Crystal & Symmetry & System & experiment & Method & Result \\
\hline
Sr2Si2Se5 & P21/c, monoclinic & As dopant on a Se site (As(Se)), site 4e at 0.09 0.08 0.94, in the growth that favours it most & - & r2SCAN+rVV10 with HSE06 band edges & formation energy with Fermi level in mid gap 0.56 eV \\
intermetallic BaCoGa4 & Pmma, orthorhombic & - & - & DFT (r2SCAN) & energy of formation -0.34 eV/atom \\
rutile TiO2 & - & - & shear modulus = 115 GPa (rutile), Young's modulus = 283 GPa (rutile, ceramic) & DFT (r2SCAN) & shear modulus 121 GPa; Young's modulus 309 GPa \\
indium gallium aluminum oxide (In5GaAl2O12) & P1, triclinic & +3% biaxial strain in the (100) plane & - & DFT (r2SCAN) & lowest optical phonon at the zone centre (negative if imaginary) 102.0 cm⁻¹; mean electronic relative permittivity 4.037; long-wavelength refractive index (mean over directions) 2.009 \\
potassium niobium oxide (KNb3O8) & Cmcm, orthorhombic & - & - & DFT (r2SCAN) & static permittivity 16.5 \\
LiTl2PSe4 & I-4, tetragonal & - & - & r2SCAN+rVV10 & energy above hull 44 meV/atom; cohesive energy 3.11 eV/atom; density 5.84 g/cm³; formation energy with spin-orbit coupling -0.489 eV/atom \\
YOF & P21/c, monoclinic & holes & - & r2SCAN + SOC & Seebeck coefficient at 600 K (doping 1e+18 per cm³) 835 μV/K; Seebeck coefficient at 600 K (doping 1e+19 per cm³) 637 μV/K; Seebeck coefficient at 600 K (doping 1e+20 per cm³) 438 μV/K; Seebeck coefficient at 600 K (doping 1e+21 per cm³) 240 μV/K \\
AsFCl2 & Cm & at 1.5 GPa & - & rVV10 & lowest optical phonon at the zone centre (negative if imaginary) 82.89 cm⁻¹ \\
rubidium scandium chromium oxide (RbScCr2O8) & P-3m1, trigonal & - & - & r2SCAN + SOC & r2SCAN gap with the coupling 2.63 eV \\
Sr(ClO3)2 & Fdd2, orthorhombic & - & - & r2SCAN shifted to the HSE06 gap & refractive index at 589 nm (along a) 1.70; refractive index at 589 nm (along b) 1.71; refractive index at 589 nm (along c) 1.63 \\
Sr2YSbO6 & Fm-3m, cubic & - & - & DFT (r2SCAN) & bulk over shear modulus 2.01; longitudinal sound speed 6.62 km/s; transverse sound speed 3.62 km/s; mean sound speed 4.04 km/s; Debye temperature 495 K; minimum lattice thermal conductivity 1.3 W/(m K) \\
Sr4MgSi2N6 & Fddd, orthorhombic & electrons & - & HSE06 + SOC & Seebeck coefficient at 900 K (doping 1e+18 per cm³) -523 μV/K; Seebeck coefficient at 900 K (doping 1e+19 per cm³) -328 μV/K; Seebeck coefficient at 900 K (doping 1e+20 per cm³) -159 μV/K; Seebeck coefficient at 900 K (doping 1e+21 per cm³) -75 μV/K \\
intermetallic ScIr2Ga & P4/mmm, tetragonal & - & - & DFT (r2SCAN) & nearest neighbours (Ir–Ga) 2.65 Å; nearest neighbours (Sc–Ir) 2.75 Å \\
Li15Si4 & I-43d & - & - & DFT (r2SCAN) & field gradient Vzz (Si) -0.35 ×10²¹ V/m²; field gradient's asymmetry (Si) 0.00 \\
MnTeS & P3m1, trigonal & - & - & r2SCAN+rVV10 & net moment 1.03 μB/atom \\
BaSnTeO6 & P312, trigonal & at 300 K & - & DFT (r2SCAN) & frequency below which heat is carried (50%) 62 cm-1; frequency below which heat is carried (90%) 180 cm-1 \\